First-principles data

V6MnGa (Amm2, #38); DFT-r2SCAN; vanadium 3d occupation number per atom 4.0; centre of gravity of the occupied V 3d states with respect to the Fermi energy -1.42 eV; manganese 3d occupation number per atom 5.8; centre of gravity of the occupied Mn 3d states with respect to the Fermi energy -1.99 eV; gallium 4s occupation number per atom 1.2; centre of gravity of the occupied Ga 4s states with respect to the Fermi energy -7.33 eV
skutterudite Sn3Ir2S3; DFT-r2SCAN; tin 5s occupation number per atom 1.5; occupied Sn 5s band centre relative to the VBM -7.47 eV; tin 5p occupation number per atom 2.2; iridium 5d occupation number per atom 8.0; occupied Ir 5d band centre relative to the VBM -2.97 eV; sulfur 3p occupation number per atom 4.5
NiAg3Al6 (Pnnm, #58); DFT-r2SCAN; nickel 3d occupation number per atom 8.9; centre of gravity of the occupied Ni 3d states with respect to the Fermi energy -2.78 eV; silver 4d occupation number per atom 9.7; centre of gravity of the occupied Ag 4d states with respect to the Fermi energy -6.23 eV; aluminum 3p occupation number per atom 2.3; centre of gravity of the occupied Al 3p states with respect to the Fermi energy -4.15 eV
Ca6In3Al (P21/m, #11); DFT-r2SCAN; indium 5s occupation number per atom 1.6; centre of gravity of the occupied In 5s states with respect to the Fermi energy -5.26 eV; indium 5p occupation number per atom 3.1; centre of gravity of the occupied In 5p states with respect to the Fermi energy -1.42 eV; aluminum 3p occupation number per atom 3.2; centre of gravity of the occupied Al 3p states with respect to the Fermi energy -1.19 eV
turquoise (CuAl6(PO4)4(OH)8·4H2O); r2SCAN+U; phosphorus 3p occupation number per atom 1.1; occupied P 3p band centre relative to the VBM -5.16 eV; oxygen 2p occupation number per atom 5.1; occupied O 2p band centre relative to the VBM -3.20 eV
C16H14N2O3S2 (P-1, #2); r2SCAN+rVV10; nitrogen 2p occupation number per atom 3.5; occupied N 2p band centre relative to the VBM -3.76 eV; sulfur 3p occupation number per atom 2.6; occupied S 3p band centre relative to the VBM -3.81 eV
Zn2InAl2 (I4/mmm, #139); DFT-r2SCAN; zinc 3d occupation number per atom 9.9; centre of gravity of the occupied Zn 3d states with respect to the Fermi energy -7.84 eV; indium 5s occupation number per atom 1.5; centre of gravity of the occupied In 5s states with respect to the Fermi energy -4.57 eV; indium 5p occupation number per atom 2.1; centre of gravity of the occupied In 5p states with respect to the Fermi energy -3.47 eV
SrIrPtGa2 (P4/nmm); DFT-r2SCAN; iridium 5d occupation number per atom 8.2; centre of gravity of the occupied Ir 5d states with respect to the Fermi energy -2.35 eV; platinum 5d occupation number per atom 9.1; centre of gravity of the occupied Pt 5d states with respect to the Fermi energy -3.54 eV; gallium 4s occupation number per atom 1.3; centre of gravity of the occupied Ga 4s states with respect to the Fermi energy -6.76 eV
Au2AlSn2 (Cmc21, #36); DFT-r2SCAN; tin 5p occupation number per atom 2.6; centre of gravity of the occupied Sn 5p states with respect to the Fermi energy -3.11 eV
C14 Nb2Ni3Si; DFT-r2SCAN; niobium 4d occupation number per atom 4.3; centre of gravity of the occupied Nb 4d states with respect to the Fermi energy -2.47 eV; nickel 3d occupation number per atom 8.8; centre of gravity of the occupied Ni 3d states with respect to the Fermi energy -2.50 eV; silicon 3p occupation number per atom 3.1; centre of gravity of the occupied Si 3p states with respect to the Fermi energy -4.25 eV
Ba2Au3InSb4 (P-4m2, #115); r2SCAN+rVV10; indium 5p occupation number per atom 2.1; antimony 5s occupation number per atom 1.7; centre of gravity of the occupied Sb 5s states with respect to the Fermi energy -9.61 eV; antimony 5p occupation number per atom 3.9; centre of gravity of the occupied Sb 5p states with respect to the Fermi energy -3.32 eV
Cu2O(SeO4) (C2/c, #15); r2SCAN+U; copper 3d occupation number per atom 9.2; occupied Cu 3d band centre relative to the VBM -3.24 eV; selenium 4p occupation number per atom 1.4; occupied Se 4p band centre relative to the VBM -6.69 eV; oxygen 2p occupation number per atom 5.0; occupied O 2p band centre relative to the VBM -3.38 eV
La8Ru2C (C2/m, #12); DFT-r2SCAN; carbon 2p occupation number per atom 3.1; centre of gravity of the occupied C 2p states with respect to the Fermi energy -1.88 eV
La6Co2Ga (Immm); DFT-r2SCAN; lanthanum 5d occupation number per atom 2.3; centre of gravity of the occupied La 5d states with respect to the Fermi energy -1.40 eV; lanthanum 4f occupation number per atom 0.2; centre of gravity of the occupied La 4f states with respect to the Fermi energy -1.15 eV; cobalt 3d occupation number per atom 7.9; centre of gravity of the occupied Co 3d states with respect to the Fermi energy -1.55 eV
Ag2ZrTe3 (C2/m, #12); r2SCAN+rVV10; tellurium 5p occupation number per atom 4.5; occupied Te 5p band centre relative to the VBM -2.71 eV
HfTiMnFe (P4mm, #99); DFT-r2SCAN; iron 3d occupation number per atom 6.9; centre of gravity of the occupied Fe 3d states with respect to the Fermi energy -1.97 eV